Computed values

Compound; Space group; Case; Functional; Remark; Result
Pmmn TaNi3(001) on R-3c Ga2O3(0001); -; -; r2SCAN+rVV10; this method failed a lab check: work of separation; work of separation 1.95 J/m²
MgAuIn; P6̄2m, No. 189; -; DFT (r2SCAN); -; "plasma frequency 5.88 eV; rms Fermi velocity 9.37 ×10⁵ m/s; resistivity times mean free path 14.6 ×10⁻¹⁶ Ω m²; lowest plasma frequency 5.72 eV; highest plasma frequency 6.19 eV; resistivity times mean free path along best axis 13.3 ×10⁻¹⁶ Ω m²"
La2Au3Sb; Pmm2; -; DFT (r2SCAN); -; states at Fermi level with spin-orbit coupling 0.46 per eV per atom
Hf₂TaS₃Se₃; -; 2D form; v2-sregTM; doubtful; work function 5.04 eV
CaCrO(PO₄); C2/c, No. 15; -; r2SCAN+U; -; "electron density of states mass 15 m_e; effective density of conduction states at 300 K 1.5e+21 per cm³; distance to the next conduction band of its spin 0.00 eV; hole mass 3.4 m_e; hole density of states mass 11 m_e; effective density of valence states at 300 K 8.7e+20 per cm³"
C10H10N4O2; C2/c; -; r2SCAN+rVV10; -; "electrons per atom (filled shells, N 2p) 3.5; band centre from the valence band top (filled shells, N 2p) -4.80 eV"
Zr₃FeN; Cmcm, No. 63; -; DFT (r2SCAN); -; net magnetic moment 0.00 μB per atom
Tl(0001) deposited on Sc-terminated ScB₂(112̄1); -; -; r2SCAN+rVV10; -; "work of separation 1.26 J/m²; work of adhesion (at most twice the metal's surface energy) 0.94 J/m²; contact angle 0 degrees; spacing 1.99 Å"
MgPdPt2O6; Cmmm; -; hybrid DFT (HSE06); -; theoretical band gap 2.17 eV
HfO₂ (hafnium(IV) oxide); Pca2₁, No. 29; Mg_Hf–La_Hf center; hybrid DFT (HSE06); "the host may rearrange around La_Hf–Mg_Hf(+2); the host may rearrange around La_Hf(+2); the host may rearrange around Mg_Hf(+1)"; binding energy (positive if they attract) (Fermi level at the host's own trapped hole's level) 0.75 eV
TiAgB; Cmcm, No. 63; +2.4% biaxial strain parallel to (100); MACE-MPA-0 (machine-learned potential); -; "energy relative to the unstrained cell 9.785 meV/atom; mean in-plane stress, positive in tension 4.907 GPa"
Sr₃YRhO₆; R3̄c, No. 167; neutral Vac_Rh defect, under rhodium-rich conditions; DFT (r2SCAN); -; formation energy 3.43 eV
CaAl₂Ge₂O₈; P3̄, No. 147; -; DFT (r2SCAN); -; "rms displacement along one axis at 0 K (Ca) 0.049 Å; rms displacement along one axis at 0 K (Al) 0.044 Å; rms displacement along one axis at 0 K (Ge) 0.036 Å; rms displacement along one axis at 0 K (O) 0.060 Å"
(011̄2) CrWF₆ surface; R3̄, No. 148; F-terminated, with 2 F beneath; r2SCAN+U; -; surface energy 0.72 J/m²
SnW₂O₈; P2/c, No. 13; conduction-band electrons; r2SCAN+SOC; -; highest power factor over relaxation time (with a coefficient of at least 100 microvolt per K, 300 K) 4.2 ×10¹⁰ W/(m K² s)
HgSc₂SeTe₃; P1, No. 1; fixed HgAl₂SeTe₃ cell; DFT-PBEsol; -; theoretical band gap 0.94 eV